Calculated properties

## YMgPt [P-62m, #189]
r²SCAN results
net moment: 0.00 μB/formula unit

## Ba3In2P4 [Pnnm, #58]
r²SCAN results
net moment: 0.00 μB/formula unit

## FeIr7 [Fm-3m, #225]
r2SCAN+SOC results
remark: not the ground state
net moment: 4.42 μB/formula unit

## HgS [C2/c, #15]
r²SCAN results
net moment: 0.00 μB/formula unit

## AuTh2Nb3O12 [C2/c]
r²SCAN results
net moment: 0.00 μB/formula unit

## ScNiAs [P-62m, #189]
GGA-PBE results
net moment: 0.00 μB/formula unit

## Co6Pt12Cu [R-3, #148]
r²SCAN results
net moment: 16.51 μB/formula unit

## W3Si4 [I4/mmm, #139]
r²SCAN results
net moment: 0.00 μB/formula unit

## LiCoMnO3 [P-1, #2]
r²SCAN results
net moment: 0.00 μB/formula unit

## SbNOF6 [P-1, #2]
r2SCAN+rVV10 results
net moment: 0.00 μB/formula unit

## YZrNi2 [Pmn21, #31]
r²SCAN results
net moment: 0.00 μB/formula unit

## Ca2FeTaO6 [P4/mmm, #123]
GGA-PBE results
remark: another spin order may be lower
net moment: 2.62 μB/formula unit

## La2C2Cl [C2/c, #15]
r2SCAN+rVV10 results
net moment: 0.00 μB/formula unit

## MnAu2 [I4/mmm]
HSE results
net moment: 4.39 μB/formula unit

## Zn2InGaO5 [P63/mmc, #194]
r²SCAN results
net moment: 0.00 μB/formula unit

## Cs5Sb2Br2 [Cmce, #64]
r2SCAN+rVV10 results
net moment: 0.00 μB/formula unit

## NaNb3O8 [Ibam, #72]
r²SCAN results
net moment: 0.00 μB/formula unit

## Ti3Au5 [P4/mmm, #123]
rSCAN results
net moment: 2.40 μB/formula unit

## Ca3RuCu2 [P-1]
r²SCAN results
remark: the magnetic order is undecided
net moment: 0.76 μB/formula unit

## Co3Si [Cmcm, #63]
BLYP results
net moment: 2.83 μB/formula unit

## Na3Tl3CoO8 [R-3m, #166]
r²SCAN results
net moment: 1.00 μB/formula unit

## TaTe2Cl6 [P-1]
r2SCAN+rVV10 results
net moment: 0.00 μB/formula unit

## FeCo4NiPt2 [P4/mmm, #123]
r²SCAN results
net moment: 12.52 μB/formula unit

## CsLiO [Pnma, #62]
HSE06+D3 results
net moment: 0.00 μB/formula unit

## SrMnCO2 [Pmmm]
HSEsol results
net moment: 0.00 μB/formula unit

## Cs2ReI6 [Fm-3m, #225]
r2SCAN+rVV10 results
net moment: 0.00 μB/formula unit

## LaFe3B [Imma]
GGA-PBE results
remark: another spin order may be lower
net moment: 5.02 μB/formula unit

## Hg2Cd2TeSe3 [C2, #5]
r2SCANh results
net moment: 0.00 μB/formula unit

## NaCuTiS3 [Cmcm, #63]
r²SCAN results
net moment: 0.00 μB/formula unit

## Zn2InGaAs2Te2 [Pm, #6]
r2SCAN+rVV10 results
net moment: 0.00 μB/formula unit

## OsOBr [Pmmn, #59]
r2SCAN+D3 results
net moment: 0.00 μB/formula unit

## Fe2BO4 [Pnma]
r²SCAN results
net moment: 0.00 μB/formula unit